Simulation summary

- strontium titanium nitride (SrTiN<sub>2</sub>) (P4/nmm, #129): r²SCAN mean atomic volume 14.6 Å^3/atom
- hexagonal YB<sub>2</sub>(11-20) deposited on rhombohedral Sb(0001): r²SCAN+rVV10 ideal work of separation (W<sub>sep</sub>) 1.34 J m-2, shortest interatomic distance across the interface 2.23 Å, ΔΦ (film relative to the substrate) -1.15 eV
- molybdenum tetraphosphide (C2/c, #15), p-type transport: HSE06+SOC maximum power factor per unit relaxation time (PF/τ) at 300 K 4.8 ×10¹⁰ W/(m K² s), maximum power factor per unit relaxation time (PF/τ) at 600 K 11 ×10¹⁰ W/(m K² s), maximum power factor per unit relaxation time (PF/τ) at 900 K 21 ×10¹⁰ W/(m K² s)
- Ca<sub>2</sub>GeN<sub>2</sub> (P4<sub>2</sub>/mbc, #135): r²SCAN mean Bader effective charge Q<sub>B</sub> of Ca 1.46 e, mean Bader effective charge Q<sub>B</sub> of Ge 0.66 e, mean Bader effective charge Q<sub>B</sub> of N -1.79 e
- Na<sub>2</sub>AgICl<sub>6</sub> (P1, #1): r²SCAN+rVV10 shifted to the HSE06 gap RI at 589 nm (vibration direction 53° from a) 1.75, refractive index for 589 nm light polarised at an angle of 37° to the b-axis 2.54, principal index of refraction at λ = 589 nm with vibration direction 21° from c 4.15
- Ba2CeAg5S6 (C2/m): r²SCAN distance to the convex hull 0.0 meV per atom, cohesive energy of the solid 4.12 eV/atom, mass density 5.71 g/cm3
- intermetallic NbMoCo<sub>3</sub>Al<sub>3</sub> (Pmm2, #25): SevenNet-0 (machine-learned potential) (remark: without LO-TO splitting) ω<sub>max</sub>(Γ) 369 cm⁻¹
- lutetium aluminum niobium oxide (Lu<sub>2</sub>AlNbO<sub>7</sub>) (Cm, #8), neutral Va<sub>Lu</sub>, 33-atom cell, from the pure elements: MACE-MPA-0 (machine-learned potential) E<sub>f</sub> 12.38 eV
- barium lanthanum platinum oxide (BaLa<sub>2</sub>PtO<sub>5</sub>) (P4/mbm, #127), at 600 K: r²SCAN 100 × F<sub>cubic</sub>/F<sub>harmonic</sub> at classical thermal displacements 23, 4ph percentage of the scattering rate of heat-carrying modes 19, tunnelling contribution as a percentage of thermal conductivity 37
- cesium rubidium platinum oxide (CsRb<sub>2</sub>PtO<sub>4</sub>) (Immm, #71): r²SCAN T<sub>MF</sub> 34 K, Curie–Weiss θ -34 K
- amorphous 22.4PbO–8.8Al<sub>2</sub>O<sub>3</sub>–8.8La<sub>2</sub>O<sub>3</sub>–60TeO<sub>2</sub> (mol%): r²SCAN+rVV10 (remark: a learned potential made the glass) mean Born effective charge of aluminum 2.98 e, mean Born effective charge of lanthanum 4.31 e, mean Born effective charge of oxygen -2.16 e, mean Born effective charge of lead 3.09 e, mean Born effective charge of tellurium 3.73 e
- iron cobalt boride (FeCo<sub>3</sub>B<sub>4</sub>) (Pm, #6), double counting: fixed, bands: r2scan, kelvin: 600: r²SCAN+DMFT at 600 K with a fixed double counting, paramagnetic E<sub>g</sub> (DMFT, paramagnetic) 0.0 eV
- intermetallic Hf<sub>3</sub>ZrRu<sub>2</sub> (P4/mmm, #123): r²SCAN real part of the relative permittivity at 633 nm 0.67, ε<sub>2</sub> at 633 nm 25
- InAl2PAs2 (I-4m2): GGA-PBEsol bulk modulus K 71 GPa
- intermetallic Sr<sub>2</sub>Ir<sub>3</sub>PdGa<sub>4</sub> (P-4m2, #115): r²SCAN calculated band gap with SOC 0.00 eV
- chromium trioxide (P2<sub>1</sub>/c, #14): r²SCAN+rVV10 B/G ratio 1.74, longitudinal sound velocity v<sub>L</sub> 2.73 km s⁻¹, transverse speed of sound 1.55 km s⁻¹, mean acoustic wave velocity 1.73 km s⁻¹, Debye temp. 212 K, minimum lattice thermal conductivity 0.55 W/m-K
- Rb6 S6 U1 (R3̄): r²SCAN+rVV10 EFG V<sub>zz</sub> (S) 2.05 ×10²¹ V/m², asymmetry parameter of the electric field gradient at S 0.59, S quadrupolar coupling constant C<sub>Q</sub> (absolute value) 3.44 MHz, maximum sulfur nuclear quadrupole resonance (NQR) frequency 1.81 MHz
- intermetallic Ti<sub>3</sub>Fe<sub>2</sub>Be (P4/mmm, #123): r²SCAN bare plasma frequency ω<sub>pl</sub> 2.00 eV, RMS Fermi velocity 3.71 ×10⁵ m/s, product of resistivity and mean free path 49.2 ×10⁻¹⁶ Ω m², minimum unscreened plasma frequency 1.99 eV, largest principal plasma frequency 2.00 eV, ρλ along the most favorable axis 46.9 ×10⁻¹⁶ Ω m²
- intermetallic Nb<sub>3</sub>Pt<sub>4</sub> (I4/mmm, #139): MACE-MPA-0 (machine-learned potential) mean atomic volume 16.8 Å^3/atom
- TlSrBr3 (P21/m): r²SCAN+rVV10 shifted to the HSE06 gap direct absorption edge (α = 1 μm⁻¹) 4.74 eV, calculated E<sub>onset</sub> − E<sub>g</sub> 0.34 eV, direct absorption edge (α = 10 μm⁻¹) 5.14 eV, direct absorption coefficient at 589 nm 0.00 per μm, ideal PCE at 0.5 μm absorber thickness (direct transitions only) 0.0 %
- stannite Cu2ZnSiTe4 (I-42m), Al on Zn's site: r²SCAN+rVV10 with HSE06 band edges (remark: further charges may be stable) donor level (+1/0) above E<sub>v</sub> 1.01 eV, donor level (+1/0) below E<sub>c</sub> 0.02 eV
- Eu2PdSi3 (P6/mmm): r²SCAN DOS at the Fermi level 0.75 per eV per atom
- NaClO<sub>4</sub>·2H<sub>2</sub>O (P-1, #2): HSE calculated smallest direct band-gap energy E<sub>g</sub>,dir 7.67 eV
- scandium gold carbide (Sc<sub>2</sub>Au<sub>2</sub>C) (R-3m, #166): HSE electronic density of states near the Fermi level (within about 0.2 eV) 0.185 states/eV per atom